Calculated properties

When ZnInAlS<sub>4</sub> in I-4, no. 82 (for T = 300 K) is calculated with DFT (r2SCAN), the lattice thermal conductivity is 10 W/m·K, the isotopically pure κ<sub>ph</sub> is 10 W/m·K, the lattice thermal conductivity κ<sub>L</sub> for 100 nm grains is 4.2 W/m·K, the phonon thermal diffusivity is 6.3 mm²/s, the volumetric heat capacity at constant volume is 1.61 MJ/(m³ K) and the heat-capacity-weighted mean anharmonic linewidth relative to frequency (%) is 1.3.
When KSrPmBr<sub>6</sub> in P-31c, no. 163 is calculated with r2SCAN+rVV10, the energy separation between the two highest valence bands is 0.01 eV.
When KAu<sub>5</sub> in P6/mmm, no. 191 is calculated with PBEsol with spin–orbit coupling, the ħω_p is 5.1 eV, the rms Fermi velocity √⟨v_F²⟩ is 0.93 ×10⁶ m/s, the logarithmic average phonon frequency ω<sub>log</sub> is 7.9 meV, the Allen–Dynes root-mean-square phonon frequency ω<sub>2</sub> is 9.2 meV, the electron-phonon coupling constant λ times mean square phonon energy is 21 meV² and the phonon energy ħω where cumulative λ(ω) reaches λ/2 is 7.5 meV.
When MgHg<sub>3</sub>S<sub>4</sub> in P3m1, no. 156 (shear strain of +4.5% between the [1-100] and [0001] directions) is calculated with OFR2, the calculated E<sub>g</sub> (direct) is 0.169 eV.
We ran hybrid DFT (HSE06) on Cd2Co3O8 in P-1 and found that its calculated band-gap energy is 2.3 eV.
When p-type conduction in Ca<sub>5</sub>(AsO<sub>4</sub>)<sub>3</sub>F in P-1, no. 2 is calculated with r2SCAN with spin–orbit coupling (remark: The holes are so heavy that they may hop rather than move in bands, which the calculation assumes), the Seebeck coefficient at 300 K and a carrier concentration of 1e+18 cm⁻³ is 766 uV/K, the Seebeck coefficient at 300 K and a carrier concentration of 1e+19 cm⁻³ is 568 uV/K, the Seebeck coefficient at 300 K and a carrier concentration of 1e+20 cm⁻³ is 371 uV/K and the Seebeck coefficient at 300 K and a carrier concentration of 1e+21 cm⁻³ is 185 uV/K.
We ran DFT (r2SCAN) on a Zr<sub>3</sub>NbMo<sub>4</sub>N<sub>8</sub>(1 1 -2) slab in Pm, no. 6 and found that its specific surface energy is 1.9 J m-2.
When LaSF in Pnma, no. 62 is calculated with DFT (r2SCAN), the m*<sub>DOS</sub> (electrons) is 2.7 m0, the effective conduction band density of states (300 K) is 1.1e+20 cm⁻³, the energy of the next conduction band above the lowest one is 0.04 eV, the effective mass (holes) is 1.6 m0, the density-of-states mass m<sub>d</sub>* for holes is 2.5 m0 and the effective density of states in the valence band at 300 K is 1e+20 cm⁻³.
We ran DFT (r2SCAN) on a GaGe<sub>3</sub>C<sub>3</sub>N(0 1 3) slab in Pm, no. 6 and found that its specific surface energy is 2.2 J m-2.
We ran r2SCAN+rVV10 on BaLaCuS<sub>3</sub> in Pnma, no. 62 (remark: without LO-TO splitting) and found that its highest phonon wavenumber at q = 0 (without LO–TO splitting) is 300 cm-1.
We ran r2SCAN+rVV10 on C<sub>5</sub>H<sub>5</sub>Cl<sub>2</sub>CuNO in P2<sub>1</sub>/c, no. 14 and found that its modulus of rigidity (G) is 7.0 GPa, its Young's modulus is 18.1 GPa, its Poisson ratio (ν) is 0.28, its mass density is 2.11 g cm⁻³, its hydrostatic bulk modulus is 12.6 GPa and its elastic anisotropy (universal index) is 3.5.
When C<sub>26</sub>H<sub>16</sub>N<sub>4</sub>O<sub>4</sub> in P-1, no. 2 is calculated with r2SCAN+rVV10, the C 2p PDOS per atom integrated over occupied states is 2.6, the occupied C 2p band centre relative to the VBM is -4.93 eV, the H 1s PDOS per atom integrated over occupied states is 0.7, the occupied H 1s band centre relative to the VBM is -5.44 eV, the O 2p PDOS per atom integrated over occupied states is 4.6 and the occupied O 2p band centre relative to the VBM is -3.20 eV.